tetragonal Sc₄RhPd₃ (P4/mmm, no. 123) by r²SCAN → field gradient Vzz (Rh) -0.11 ×10²¹ V/m², field gradient's asymmetry (Rh) 0.00
rhombohedral Cu₂O₃ (R3̄c, no. 167), T = 300 K by r²SCAN → cubic forces at classical thermal displacements percent of harmonic 15, four phonon percent of heat carrying phonons scattering 2, tunnelling percent of conductivity 1
tetragonal Sr₆Al₇O₁₆F (I4̄2d, no. 122), (1 1 0) surface plane, O (out of AlO) termination above a half layer of Al₂O₄, Al, O, SrO₂, Al (out of AlO) and Sr, from the bulk band edges by HSE06 → surface electron affinity 1.6 eV
Cd3MnTe4 (R3m), spins ferromagnetic by SCAN (remark: doubtful: it includes the strain energy of another functional's geometry) → energy of formation -0.5 eV per atom